First-principles data

Compound & Case & Functional & Remark & Result \\
\hline
chekhovichite (Bi₂Te₂O₅(TeO₃)₂) & Fe_Te, at (0.04, 0.16, 0.25) on a 4e lattice site & r2SCAN with HSE06 band edges & further charges may be stable & unpaired electrons (charge +4) 2; unpaired electrons (charge 0) 4; unpaired electrons (charge -1) 5; unpaired electrons (charge -2) 4 \\
tetragonal lanthanum oxyfluoride & Co_La & r2SCAN with HSE06 band edges & - & unpaired electrons (charge +1) 3; unpaired electrons (charge 0) 2; unpaired electrons (charge -1) 1; unpaired electrons (charge -2) 2; unpaired electrons (charge -3) 1; unpaired electrons (charge -4) 2 \\